Formula  Space group  Theory  Magnetic moment [μB/formula unit]
Mg2Si5N8  Cc  r²SCAN  0.00